formula, symmetry, system, theory, energy of on-top CO relative to the most favourable alternative site in the random-phase approximation [eV]
scandium niobium boride (Sc2NbB6), P6/mmm, (11-21) slab, the study of adsorption in the RPA (on RPBE's orbitals and structures), 0.37